DFT results

CrNbP (P-62m, #189)
functional: r2SCAN
unit-cell volume: 119.4 Å³
number of formula units Z: 3
volume per atom: 13.27 Å³

N<sub>6</sub>UY<sub>5</sub> (C2/m, #12)
functional: r2SCAN
unit cell volume: 349.0 Å³
number of atoms in the cell: 24
volume per atom: 14.54 Å³

CoCuFe<sub>2</sub> (Cmmm, #65)
functional: EAM (force field)
unit cell volume (Z = 2): 93.53 Å³

B<sub>4</sub>Mn<sub>3</sub>O<sub>12</sub>Sc (R32, #155)
functional: PBE+U
unit-cell volume (hexagonal axes, 60 atoms): 608.4 Å³
volume per atom: 10.14 Å³

Cd<sub>2</sub>F<sub>6</sub>Zn (Immm, #71)
functional: LDA
cell volume (18 atoms): 209.3 Å³

Y2C electride (R-3m)
functional: LDA
unit cell volume (hexagonal axes, Z = 3): 193.5 Å³

SSe<sub>3</sub>Sn<sub>4</sub> (P4/mmm, #123)
functional: vdW-DF
unit-cell volume: 238.6 Å³
number of formula units Z: 1
volume per atom: 29.82 Å³

Al<sub>2</sub>Co<sub>7</sub> (P-3m1, #164)
functional: PBEsol
volume of the unit cell (9 atoms): 98.44 Å³

CGaTi<sub>2</sub> MAX phase
functional: PBEsol
cell volume V (8 atoms): 106.8 Å³
volume per atom: 13.34 Å³

MoPt3 (Pmmm)
functional: MS-B86bl
unit cell volume: 59.65 Å³
number of formula units Z: 1

As<sub>2</sub>Be<sub>2</sub>Eu (P-3m1, #164)
functional: r²SCAN+rVV10
conventional cell volume (5 atoms): 90.90 Å³

Ca<sub>2</sub>HgO<sub>3</sub> (R-3m, #166)
functional: WC
cell volume V (hexagonal axes, Z = 3): 281.1 Å³

hexagonal NdDyTe2 (P6_3mc, #186)
functional: r²SCAN+rVV10
unit cell volume: 241.6 Å³
number of atoms in the cell: 8

Sr2ZnAl (R3m)
functional: r²SCAN+D3(BJ)-ATM+SOC
cell volume V (hexagonal axes): 424.8 Å³
number of atoms in the cell: 12

HgSe<sub>2</sub>TeZn<sub>2</sub> (Cm, #8)
functional: PET-MAD-S 1.6 (machine-learned potential)
cell volume: 320.4 Å³
number of formula units Z: 2

L10 NiPd (P4/mmm)
functional: LDA
cell volume V: 24.52 Å³
number of atoms in the cell: 2
volume per atom: 12.26 Å³